Computed values

We ran r²SCAN+rVV10 on C5H6FN3O3 (space group P21/m, monoclinic) and found that its linear pressure coefficient of E_g is -82.7 meV/GPa, its computed volume deformation potential of the band gap a_V is 1.21 eV, its computed volume deformation potential of the minimum direct band gap is 0.54 eV and its incompressibility K is 14.6 GPa.

We ran r2SCAN on YIrSn3 (space group I4mm) and found that its plasma frequency ω_p is 3.13 eV, its square root of the mean-square Fermi velocity is 5.84 ×10⁵ m/s, its ρλ is 30.7 ×10⁻¹⁶ Ω m², its minimum plasma frequency is 3.07 eV, its ω_p,max is 3.26 eV and its ρλ along the most favorable axis is 25.6 ×10⁻¹⁶ Ω m².

We ran LDA on the (001) surface of La3PSe2 (space group Immm) (12.8 Å film) (remark: doubtful: it includes the strain energy of another functional's geometry) and found that its surface energy σ is 0.92 J/m^2.

We ran r²SCAN+rVV10 on CuHgInTe3 (space group Cm, monoclinic) (at a temperature of 300 K) and found that its median mean free path of heat-carrying phonons is 72 nm, its κ-weighted median phonon speed is 1.6 km s⁻¹ and its median relaxation time τ of the heat carriers is 44 ps.

When p-type transport in ordered Cu3Ta0.5Nb0.5S4 (space group P-4m2, tetragonal) is calculated with r²SCAN+SOC, the S at carrier concentration 1e+18 cm⁻³ and T = 600 K is 693 μV/K, the S at carrier concentration 1e+19 cm⁻³ and T = 600 K is 495 μV/K, the S at carrier concentration 1e+20 cm⁻³ and T = 600 K is 302 μV/K and the S at carrier concentration 1e+21 cm⁻³ and T = 600 K is 129 μV/K.

When Li2HgSiTe4 (space group I-42m, tetragonal) (temperature: 300) is calculated with Boltzmann equation in PET-MAD, on a structure that the potential relaxed and DFT didn't, the fractional contribution of the wave-like channel to κ_ph at T = 300 K from the BTE using a machine-learning potential (MLP) is 2.93 %, the Γ_4ph/Γ_total of heat-carrying modes (300 K, BTE, ML potential) is 16.6 %, the κ-weighted median phonon MFP (MLIP, BTE, 300 K) is 66.5 nm, the lattice thermal conductivity along the a axis at 300 K from the Boltzmann transport equation with a machine learning interatomic potential is 2.37 W/mK, the κ_L along b at 300 K (BTE, MLIP) is 2.37 W/mK and the lattice thermal conductivity κ_L in the c direction at 300 K from the phonon BTE with a machine learning interatomic potential is 1.78 W/mK.

We ran r2SCAN on FeRhPt2 (space group Cmmm) and found that its n(Fe 3d) per atom summed over filled states is 6.4, its centroid of the occupied Fe 3d PDOS (E_F = 0) is -3.73 eV, its n(Rh 4d) per atom summed over filled states is 8.3, its centroid of the occupied Rh 4d PDOS (E_F = 0) is -2.86 eV, its n(Pt 5d) per atom summed over filled states is 8.9 and its centroid of the occupied Pt 5d PDOS (E_F = 0) is -3.82 eV.

When RuV2O7 (space group P21/c, monoclinic) is calculated with r²SCAN+rVV10, the magnetization M is 0.00 μ_B/atom.

We ran r²SCAN with HSE06 band edges on the hydrogen interstitial in orthorhombic LaYO3 (space group Pnma, orthorhombic) (under the most favorable growth conditions for the defect) (remark: further charges may be stable) and found that its energy of formation for net charge +1 with the electron chemical potential at the VBM is -1.97 eV and its energy of formation for net charge -1 with the electron chemical potential at the VBM is 5.39 eV.

When NaCa2AsO (space group P4/mmm) is calculated with r²SCAN+SOC, the valence-band Δ_SO is 0.23 eV, the magnitude of the valence-band spin splitting is 0.00 meV, the linear-in-k valence-band spin-splitting parameter is 0.00 eV Å, the CB spin splitting is 0.00 meV and the linear spin-splitting coefficient of the conduction band is 0.00 eV Å.

When NiPd12Zn3 (space group P4/mmm, tetragonal) is calculated with r2SCAN, the mean atomic volume is 14.4 Å³ per atom.

When p-type transport in Bi2Te3 (space group Fmm2, orthorhombic) is calculated with HSE06+SOC, the maximum power factor divided by relaxation time at 300 K is 13 ×10¹⁰ W/(m K² s), the maximum power factor divided by relaxation time at 600 K is 29 ×10¹⁰ W/(m K² s) and the maximum power factor divided by relaxation time at 900 K is 49 ×10¹⁰ W/(m K² s).